First-principles data

| compound | symmetry | theory | electron DOS effective mass [m_0] | effective density of states in the conduction band at room temperature [cm^-3] | energy distance from the lowest conduction band to the next [eV] | hole effective mass mh* [m_0] | m*_DOS,h [m_0] | valence-band effective DOS at room temperature [cm^-3] |
|---|---|---|---|---|---|---|---|---|
| GaC3NH12 | R3m, no. 160 | r²SCAN+rVV10 | 9.5 | 7.3e+20 | 1.22 | 3.1 | 7.9 | 5.6e+20 |